Calculated properties

film of tetragonal SnO2 (100) on α-Mg3Sb2 (0001), coincidence cell 2 | r²SCAN+rVV10 with HSE06 band edges | ΔEv (SnO2 relative to Mg3Sb2): -3.41 eV | ΔEc (SnO2 relative to Mg3Sb2): -1.08 eV
film of tetragonal InPS4 (100) on orthorhombic Rb2P3 (011) | r²SCAN+rVV10 with HSE06 band edges | ΔEv (InPS4 relative to Rb2P3): -2.38 eV | ΔEc (InPS4 relative to Rb2P3): -0.27 eV
film of orthorhombic BaZnOS (010) on cubic BaSnO3 (100), coincidence cell 3 | r²SCAN+rVV10 with HSE06 band edges | ΔEv (BaZnOS relative to BaSnO3): 0.876 eV | ΔEc (BaZnOS relative to BaSnO3): 1.67 eV
film of hexagonal ZnS (10-10) [4H polytype] on rhombohedral KNdS2 (0001) | r²SCAN+rVV10 with HSE06 band edges (remark: 4f levels left out) | ΔEv (ZnS relative to KNdS2): -3.17 eV | ΔEc (ZnS relative to KNdS2): -2.80 eV